RhPtAg (P2/m), 1 + 1 superlattice / PBEsol+DMFT / largest long-lived d-shell local moment in the paramagnetic state: 0.271 Bohr magnetons / largest instantaneous d-electron local moment: 1.300 Bohr magnetons / effective mass enhancement: 1.200
VPd2Cu (P4/mmm) / PBEsol+DMFT / largest long-lived d-shell local moment in the paramagnetic state: 0.808 Bohr magnetons / largest instantaneous d-electron local moment: 2.128 Bohr magnetons / effective mass enhancement: 1.515
orthorhombic Co4Pd3Cu (Immm) / PBEsol+DMFT / largest long-lived d-shell local moment in the paramagnetic state: 1.686 Bohr magnetons / largest instantaneous d-electron local moment: 1.907 Bohr magnetons
Ti3Cu4 (I4/mmm), -0.8% uniaxial strain along [001] / PBEsol+DMFT / largest long-lived d-shell local moment in the paramagnetic state: 0.360 Bohr magnetons / largest instantaneous d-electron local moment: 1.698 Bohr magnetons / effective mass enhancement: 1.337
Re2Pd5Cu (I4/mmm) / PBEsol+DMFT / largest long-lived d-shell local moment in the paramagnetic state: 0.043 Bohr magnetons / largest instantaneous d-electron local moment: 0.795 Bohr magnetons / effective mass enhancement: 1.023
γ-TiAl, +3% shear strain between [110] and [001] / PBEsol+DMFT / largest long-lived d-shell local moment in the paramagnetic state: 0.296 Bohr magnetons / largest instantaneous d-electron local moment: 1.660 Bohr magnetons / effective mass enhancement: 1.303
tetragonal LaMnTiSi2 (I-4m2), on the lattice of LaMnTiGe2 / PBEsol+DMFT / largest long-lived d-shell local moment in the paramagnetic state: 2.177 Bohr magnetons / largest instantaneous d-electron local moment: 2.823 Bohr magnetons
cubic Ru3As (Pm-3n), on the lattice of Fe3As / PBEsol+DMFT / largest long-lived d-shell local moment in the paramagnetic state: 0.147 Bohr magnetons / largest instantaneous d-electron local moment: 1.518 Bohr magnetons / effective mass enhancement: 1.200
tetragonal TiMnPd6 (P4/mmm), at 10 GPa / PBEsol+DMFT / largest long-lived d-shell local moment in the paramagnetic state: 4.014 Bohr magnetons / largest instantaneous d-electron local moment: 4.105 Bohr magnetons
orthorhombic CoPtGe8 (C222) / PBEsol+DMFT / largest long-lived d-shell local moment in the paramagnetic state: 0.083 Bohr magnetons / largest instantaneous d-electron local moment: 1.357 Bohr magnetons / effective mass enhancement: 1.053
trigonal Co2N (P-31m) / PBEsol+DMFT / largest long-lived d-shell local moment in the paramagnetic state: 0.326 Bohr magnetons / largest instantaneous d-electron local moment: 1.551 Bohr magnetons / effective mass enhancement: 1.698
tetragonal Fe2PtNi3 (P4/mmm), -1.6% biaxial strain in the (001) plane / PBEsol+DMFT / largest long-lived d-shell local moment in the paramagnetic state: 2.266 Bohr magnetons / largest instantaneous d-electron local moment: 2.614 Bohr magnetons
tetragonal Fe2CoNi (P4/mmm) / PBEsol+DMFT / largest long-lived d-shell local moment in the paramagnetic state: 1.881 Bohr magnetons / largest instantaneous d-electron local moment: 2.405 Bohr magnetons
Ir2Ni3 (I4/mmm) / PBEsol+DMFT / largest long-lived d-shell local moment in the paramagnetic state: 0.171 Bohr magnetons / largest instantaneous d-electron local moment: 1.066 Bohr magnetons / effective mass enhancement: 1.390
Ni2Co7 (Immm) / PBEsol+DMFT / largest long-lived d-shell local moment in the paramagnetic state: 0.953 Bohr magnetons / largest instantaneous d-electron local moment: 1.661 Bohr magnetons / effective mass enhancement: 2.356
cubic Ti7Te (Fm-3m), on the lattice of Zr7Te / PBEsol+DMFT / largest long-lived d-shell local moment in the paramagnetic state: 0.660 Bohr magnetons / largest instantaneous d-electron local moment: 1.795 Bohr magnetons / effective mass enhancement: 1.440